{"formula": "SnGe2Te6", "sg": "C2/c", "xc": "WC", "computed band-gap energy [eV]": 0.49}